First-principles data

Cu3Sc2 (Cmce, orthorhombic) | r²SCAN | ΔE_hull 63 meV per atom | cohesion energy 4.14 eV per atom | density of states at the Fermi level 0.90 per eV per atom | bare electronic specific heat coefficient γ 10.65 mJ/(mol K²) | mass density 5.72 g cm⁻³
Mn2Ni9Bi (P4/mmm) | r²SCAN | ΔE_hull 87 meV per atom | cohesion energy 4.27 eV per atom | density of states at the Fermi level 0.54 per eV per atom | bare electronic specific heat coefficient γ 15.2 mJ/(mol K²) | mass density 9.75 g cm⁻³ | formation energy E_f calculated with spin–orbit coupling (SOC) -0.033 eV per atom
RuYP (P-62m, hexagonal) | PBEsol+DMFT | linear specific heat coefficient γ 2.268 mJ/(mol K²)
Sn2InGeTe4 (P2/m, monoclinic) | r2SCAN+rVV10 | ΔE_hull 60 meV per atom | cohesion energy 3.18 eV per atom | density of states at the Fermi level 0.37 per eV per atom | bare electronic specific heat coefficient γ 6.88 mJ/(mol K²) | mass density 6.54 g cm⁻³ | formation energy E_f calculated with spin–orbit coupling (SOC) -0.216 eV per atom
ZrSrSi2O7 (P2_1/c, monoclinic) | r²SCAN | vibrational entropy S_vib at T = 50 K 12 J/(mol K) | vibrational entropy S_vib at T = 100 K 48 J/(mol K) | vibrational entropy S_vib at T = 200 K 125 J/(mol K) | vibrational entropy S_vib at T = 298 K 192 J/(mol K) | vibrational entropy S_vib at T = 600 K 344 J/(mol K) | vibrational entropy S_vib at T = 1000 K 474 J/(mol K)
Tc2Cr3C4 (R3m, rhombohedral) | a learned potential, quasi-harmonic to first order, at constant pressure, without any electrons' part, on a structure that the potential relaxed and DFT didn't | constant-pressure heat capacity at 300 K from a machine-learning potential 159.3 J/(mol K)
PdRh5 (P4/mmm, tetragonal) | r²SCAN | ΔE_hull 37 meV per atom | cohesion energy 5.18 eV per atom | density of states at the Fermi level 1.49 per eV per atom | bare electronic specific heat coefficient γ 21.00 mJ/(mol K²) | mass density 12.35 g cm⁻³
Bi2GaZr6 (P-62m, hexagonal) | r²SCAN | ΔE_hull 0.0 meV per atom | cohesion energy 5.15 eV per atom | density of states at the Fermi level 0.33 per eV per atom | bare electronic specific heat coefficient γ 7.02 mJ/(mol K²) | mass density 8.36 g cm⁻³ | formation energy E_f calculated with spin–orbit coupling (SOC) -0.510 eV per atom
Sn2PbSe3 (P-3m1, trigonal) | r2SCAN+rVV10 | ΔE_hull 31 meV per atom | cohesion energy 3.53 eV per atom | density of states at the Fermi level 0.008 per eV per atom | bare electronic specific heat coefficient γ 0.108 mJ/(mol K²) | mass density 6.86 g cm⁻³ | formation energy E_f calculated with spin–orbit coupling (SOC) -0.473 eV per atom
NiIrCu2 (C2/m) | r²SCAN | ΔE_hull 70 meV per atom | cohesion energy 4.83 eV per atom | density of states at the Fermi level 0.76 per eV per atom | bare electronic specific heat coefficient γ 7.20 mJ/(mol K²) | mass density 13.06 g cm⁻³ | formation energy E_f calculated with spin–orbit coupling (SOC) 0.047 eV per atom
FeSn2(CN)6 (P-3) | r2SCAN+rVV10 | isochoric molar heat capacity at 50 K 60 J/(mol K) | isochoric molar heat capacity at 100 K 125 J/(mol K) | isochoric molar heat capacity at 200 K 212 J/(mol K) | isochoric molar heat capacity at 298 K 258 J/(mol K) | isochoric molar heat capacity at 600 K 312 J/(mol K) | isochoric molar heat capacity at 1000 K 340 J/(mol K)
Fe5Mn2Ti (I4/mmm, tetragonal), P = 5 GPa | PBEsol+DMFT | linear specific heat coefficient γ 58.920 mJ/(mol K²)
SnAu2Sr2 (Immm, orthorhombic) | r2SCAN, harmonic | vib. entropy (298 K, r2SCAN) 247.5 J/(mol K) | highest zone-centre mode frequency from r²SCAN, neglecting LO–TO splitting 136 cm⁻¹ | softest unstable phonon frequency calculated with the r2SCAN functional (negative, or 0 if there is none) 0 cm⁻¹ | frequency of the lowest-lying optic mode at the Brillouin-zone centre (r²SCAN, imaginary taken as negative) 54 cm⁻¹ | centre of gravity of the r²SCAN vibrational density of states 84 cm⁻¹ | zero-point energy EZP from r2SCAN phonons 15.6 meV per atom
AlCo2Y5 (I4/mcm, tetragonal) | r²SCAN | ΔE_hull 46 meV per atom | cohesion energy 4.36 eV per atom | density of states at the Fermi level 0.62 per eV per atom | bare electronic specific heat coefficient γ 11.68 mJ/(mol K²) | mass density 4.96 g cm⁻³
Zn3AuCa3 (C2/m, monoclinic) | r²SCAN | ΔE_hull 51 meV per atom | cohesion energy 2.43 eV per atom | density of states at the Fermi level 0.65 per eV per atom | bare electronic specific heat coefficient γ 10.64 mJ/(mol K²) | mass density 5.06 g cm⁻³ | formation energy E_f calculated with spin–orbit coupling (SOC) -0.428 eV per atom
Ga9Sr5 (Cmcm, orthorhombic) | r²SCAN | ΔE_hull 38 meV per atom | cohesion energy 3.02 eV per atom | density of states at the Fermi level 0.23 per eV per atom | bare electronic specific heat coefficient γ 7.4 mJ/(mol K²) | mass density 5.18 g cm⁻³
ZnPtNb (P6_3/mmc, hexagonal) | r²SCAN | ΔE_hull 0.0 meV per atom | cohesion energy 5.12 eV per atom | density of states at the Fermi level 0.38 per eV per atom | bare electronic specific heat coefficient γ 2.67 mJ/(mol K²) | mass density 12.81 g cm⁻³ | formation energy E_f calculated with spin–orbit coupling (SOC) -0.579 eV per atom
Ti2HfN (Cmmm, orthorhombic) | r²SCAN | isochoric molar heat capacity at 50 K 14.0 J/(mol K) | isochoric molar heat capacity at 100 K 38.8 J/(mol K) | isochoric molar heat capacity at 200 K 68.8 J/(mol K) | isochoric molar heat capacity at 298 K 82.0 J/(mol K) | isochoric molar heat capacity at 600 K 94.4 J/(mol K) | isochoric molar heat capacity at 1000 K 98.0 J/(mol K)
Chevrel-phase Mo3Se4 | r²SCAN | vibrational entropy S_vib at T = 50 K 26.6 J/(mol K) | vibrational entropy S_vib at T = 100 K 80.5 J/(mol K) | vibrational entropy S_vib at T = 200 K 172.9 J/(mol K) | vibrational entropy S_vib at T = 298 K 236.6 J/(mol K) | vibrational entropy S_vib at T = 600 K 354.9 J/(mol K) | vibrational entropy S_vib at T = 1000 K 443.1 J/(mol K)
CoB (Pnma, orthorhombic) | r2SCAN, quasi-harmonic to first order, at constant pressure, with the electrons' part, if any | constant-pressure heat capacity Cp at 300 K computed with the r2SCAN functional 36.6 J/(mol K) [experiment: heat capacity = 34.6 J/(mol K) (B27, 298 K)]
VP (I41md) | PBEsol+DMFT | linear specific heat coefficient γ 0.612 mJ/(mol K²)
C15 Ni2La (Fd-3m, cubic) | r²SCAN | isochoric molar heat capacity at 50 K 29.1 J/(mol K) | isochoric molar heat capacity at 100 K 55.5 J/(mol K) | isochoric molar heat capacity at 200 K 69.0 J/(mol K) | isochoric molar heat capacity at 298 K 72.3 J/(mol K) | isochoric molar heat capacity at 600 K 74.1 J/(mol K) | isochoric molar heat capacity at 1000 K 74.7 J/(mol K) [experiment: Ni2La (phase not stated): heat capacity = 77.06 J/(mol K) (298.15 K)]
FeTaZr2(110) surface (P4mm, tetragonal), thickness t = 8.8 Å | PBEsol+DMFT | linear specific heat coefficient γ 14.520 mJ/(mol K²)
Ba2OTe (P4/nmm, tetragonal) | PET-OMAD-S (machine-learned potential) | S_298.15 171.04 J/(mol K)